Simulation summary

With DFT-r2SCAN, we obtain for a Na2Pt8P(160) slab [Amm2, orthorhombic] an E_surf of 1.32 J/m^2.

With DFT-PBEsol, we obtain for a Ca5CuPb3(10-12) slab [P6_3/mcm, hexagonal] an E_surf of 0.63 J/m^2.

Calculations on the (010) surface of Li2PtO3 [C2/m] (9.0 Å film) with DFT-r2SCAN yield an E_surf of 3.06 J/m^2.

With DFT-r2SCAN, we obtain for a SrCa3Hf4O12(100) slab [Pm, monoclinic] an E_surf of 1.42 J/m^2.

With DFT-r2SCAN, we obtain for a CaRhGeSi2(100) slab [I4mm, tetragonal] (8.3 Å film) an E_surf of 1.02 J/m^2.

With DFT-r2SCAN, we obtain for the (100) surface of Fe7Rh [Im-3m] an E_surf of 2.48 J/m^2.

Calculations on the (010) surface of Ga3P2As [Cc] (17.5 Å film) with r2SCAN+D4 yield an E_surf of 0.97 J/m^2.

With r2SCAN+rVV10, we obtain for a KLiMnCl6(11-20) slab [P312, trigonal] (6.2 Å film) (remark: doubtful: it includes the strain energy of another functional's geometry) an E_surf of 0.32 J/m^2.

Calculations on a CaB12(311) slab [Fm-3m, cubic] with r2SCAN+rVV10 yield an E_surf of 2.64 J/m^2.

With MACE-MPA-0 (machine-learned potential), we obtain for a NbV4Pt5(110) slab [P4/mmm, tetragonal] (7.6 Å film) an E_surf of 2.36 J/m^2.

With DFT-r2SCAN, we obtain for a ScW2N4(501) slab [Pnnm, orthorhombic] an E_surf of 1.72 J/m^2.

Calculations on the (11-22) surface of SrNi2F6 [P-31m] with DFT-r2SCAN yield an E_surf of 0.70 J/m^2.